Compound  Space group  Case  Functional  Remark  Result
Pt₂VS₄Te₂  No. 12  nanosheet, 2-layer-thick film  r2SCAN+D3(BJ)  -  energy of cleavage 0.4 J/m^2
P₂Se  No. 11  calculated at 600 K  r2SCAN+rVV10  -  median group velocity vg of the heat carriers in the direction of maximum thermal conductivity 2.5 km s⁻¹; τ_median of heat carriers along the axis of largest κ 5.2 ps
Zn₃Ag₂Nb  No. 123  -  DFT-r2SCAN  -  width of the hyperbolic region 0.00 eV; mean imaginary part of the interband dielectric function from 800 to 2500 nm 35
AlPt₅  No. 12  -  PET-OMAD-S (machine-learned potential)  -  volume 15 Å^3/atom
SnIn₇Ba₂  No. 115  -  DFT-r2SCAN  -  a 5.081 Å; c 11.87 Å; density 6.485 g/cc; average nearest-neighbor distance 3.096 Å; minimum first-shell distance around Ba 3.862 Å; distance from barium to the furthest atom in its first coordination sphere 3.910 Å
MgIrCuGa  F-43m  -  SG4  -  lowest optical-branch frequency at the BZ center (negative for an imaginary mode) 116.7 1/cm
Sc₈CO₃N₄  No. 166  -  DFT-r2SCAN  -  avg. Bader charge (Sc) 1.81 e; avg. Bader charge (C) -2.18 e; avg. Bader charge (O) -1.51 e; avg. Bader charge (N) -1.94 e
LaRbTe₂O₈  No. 15  -  DFT-r2SCAN  -  avg. Bader charge (Rb) 0.88 e; avg. Bader charge (La) 2.27 e; avg. Bader charge (Te) 3.41 e; avg. Bader charge (O) -1.25 e
BiGaAu₂  No. 12  -  DFT-r2SCAN  -  distance between the nearest gold and gallium atoms 2.64 Å; distance between the nearest gold and bismuth atoms 3.00 Å
K₃VS₄ (potassium tetrathiovanadate(V))  No. 62  -  r2SCAN+rVV10  -  hull distance 0.0 meV/atom; cohesive energy (E_coh) 3.89 eV atom⁻¹; density 2.29 g/cc
Ir₂Si  No. 62  -  DFT-r2SCAN  -  rms Fermi velocity √⟨v_F²⟩ 0.35 ×10⁶ m/s; electron–phonon coupling-weighted log-average phonon energy ħω_log 15 meV; coupling-weighted RMS phonon energy 19 meV; λ⟨ω²⟩ 170 meV²; phonon energy ħω where cumulative λ(ω) reaches λ/2 14 meV; ħω_max 50 meV
Ag₄K₃F₁₂  No. 204  -  DFT-r2SCAN  -  volume-normalised absorption cross-section of a small spherical particle in water over 400–700 nm 57 μm²/μm³; volume-normalised absorption cross-section of a small spherical particle in water over 700–1350 nm 22 μm²/μm³
La4Cu3Sb8  I-42m  -  r2SCAN+rVV10  -  interband ε2 at 0.5 eV 17; interband ε2 at 0.75 eV 22; interband ε2 at 1 eV 18; interband ε2 at 1.25 eV 11; interband ε2 at 1.5 eV 9.2; interband ε2 at 2 eV 12
C₂₀H₃₄N₆NiO₄  No. 2  -  r2SCAN+rVV10  -  G 8.2 GPa; modulus of elasticity 21.1 GPa; lateral contraction ratio ν 0.29; density 1.53 g/cc; bulk modulus of elasticity 14.3 GPa; universal anisotropy index A^U 4.1
SbO₅P  No. 15  free carriers (electrons)  HSE06 with spin–orbit coupling  -  Seebeck coefficient (1e+18 cm⁻³ doping, 900 K) -576 μV/K; Seebeck coefficient (1e+19 cm⁻³ doping, 900 K) -379 μV/K; Seebeck coefficient (1e+20 cm⁻³ doping, 900 K) -192 μV/K; Seebeck coefficient (1e+21 cm⁻³ doping, 900 K) -62 μV/K
Mo₂LaRbO₈  No. 126  -  DFT-HSE06  -  high-frequency dielectric constant 3.32; refraction index 1.82; Δn 0.010; below-gap reflectance 0.085; electronic contribution to the polarizability 20.5 Å³ per formula unit
PtPdBr₆  No. 148  -  DFT-PBEsol  -  Hill-averaged shear modulus GH 10.87 GPa; Young's modulus (Voigt–Reuss–Hill average) 29.83 GPa; single-crystal elastic constant C11 50.22 GPa; single-crystal elastic constant C12 24.07 GPa; single-crystal elastic constant C13 34.09 GPa; single-crystal elastic constant C33 77.82 GPa
Mo₂MgN₃  No. 194  -  DFT-r2SCAN  -  formation enthalpy -0.8 eV atom⁻¹
atacamite-type Cd₂O₃H₃Cl  -  -  DFT-r2SCAN  -  hull distance 0.0 meV/atom; cohesive energy (E_coh) 3.33 eV atom⁻¹; density 4.10 g/cc
Rh₃GaNa₄S₈  No. 166  -  DFT-r2SCAN  -  hole effective mass in the ab plane 1.4 m_e; mh* along c 2.5 m_e
VTaO₅  No. 14  Ta vacancy, Wyckoff position 4e at (0.44, 0.75, 0.8)  DFT-HSE06  further charges may be stable  E(3+/-) - E_VBM 1.46 eV; E_CBM - E(3+/-) 2.14 eV; E(-/5-) - E_VBM 2.47 eV; E_CBM - E(-/5-) 1.14 eV
Fm-3m GeTe(100)/Fm-3m CrN(100) interface  -  -  r2SCAN+rVV10 with HSE06 band edges  -  valence-band offset (GeTe minus CrN) 0.66 eV; conduction-band offset (GeTe minus CrN) -0.68 eV
D023-Ga₃Zr  -  -  DFT-r2SCAN  -  one-dimensional rms displacement of Zr atoms at 298 K 0.063 Å; one-dimensional rms displacement of Ga atoms at 298 K 0.090 Å
Sc₃.₈₇₅As₀.₁₂₅C₃  No. 220  randomly substituted solid solution  DFT-r2SCAN  -  formation enthalpy -0.6 eV atom⁻¹
AgCoO₂ (silver cobaltite)  No. 194  Ag vacancy, on the 2a site, fractional coordinates 0, 0, 0  r2SCAN with HSE06 band edges  further charges may be stable  unpaired electron count at charge 0 1; unpaired electron count at charge -1 0.00
RbIBr6  R-3m  -  DFT-r2SCAN  doubtful  average electron effective mass 0.19 m_e
Ga₂MgTeSe₃  No. 1  -  r2SCAN and r2SCAN+rVV10  -  highest linear electro-optical (Pockels) coefficient 5.43 pm/V; (n³r)_max 89.4 pm/V; maximum n³r/ε with ε along the applied field 9.61 pm/V
NiScAs₂  No. 139  -  DFT-r2SCAN  -  volume 16 Å^3/atom
Ba₂GeS₄  No. 11  hole carriers  HSE06 with spin–orbit coupling  -  maximum S²σ/τ at 300 K 11 ×10¹⁰ W/(m K² s)
Sr2Ga7Si  P-4m2  -  DFT-r2SCAN  -  real part of the relative permittivity at 633 nm 2.3; ε″(633 nm) 26
Al₄Y₂Sr₆O₁₅  No. 5  antisite Y on the Sr sublattice, 2b (0, 0.94, 0.5)  r2SCAN with HSE06 band edges  further charges may be stable  E(+/-) - E_VBM 5.51 eV; E_CBM - E(+/-) 0.21 eV
RbNdP₄O₁₂ (rubidium neodymium tetraphosphate)  No. 15  -  DFT-r2SCAN  -  avg. Bader charge (Rb) 0.91 e; avg. Bader charge (Nd) 2.42 e; avg. Bader charge (P) 3.88 e; avg. Bader charge (O) -1.57 e